DFT results

Sc6Se2S in No. 162
functional: r²SCAN+rVV10
density: 3.89 g/cm³
energy relative to competing phases: 74 meV/atom
energy of cohesion: 5.01 eV/atom
electronic DOS g(EF): 0.64 per eV per atom

Pt5YAs in No. 123
functional: HSE
calculated bandgap: 0.00 eV

NiCoFe5Mn in No. 71, +3% biaxial strain in the (001) plane
functional: r²SCAN
average DOS within approximately ±0.2 eV of the Fermi level: 0.612 states/eV per atom
degree of spin polarisation around EF: -46.20 %
maximum local spin moment: 2.883 Bohr magnetons

CoFeSc4 in No. 123
functional: r²SCAN
iron electric field gradient (Vzz): 1.95 ×10²¹ V/m²
ηQ(Fe): 0.00
cobalt electric field gradient (Vzz): 0.41 ×10²¹ V/m²
ηQ(Co): 0.00
unsigned quadrupole coupling constant (QCC) of Co: 4.19 MHz
highest Co NQR frequency: 0.898 MHz

amorphous Na–O–Si (13.3 at.% Na, 60 at.% O and 26.7 at.% Si)
functional: r²SCAN+rVV10
remark: a learned potential made the glass; this method failed its lab check; its conductivities tend to be low
AF thermal conductivity at 300 K: 0.773 W/mK
thermal diffusivity at 300 K: 0.418 mm²/s

AuHf in No. 123, (201) surface plane
functional: r²SCAN
work function φ: 4.03 eV

ZnPdEu2 in No. 26
functional: r²SCAN
magnetization: 1.62 T
spin polarisation P(EF): 23 %

MgCdZnO3 in P-3m1, -3% uniaxial strain along [0001]
functional: GGA-PBEsol
calculated bandgap: 1.15 eV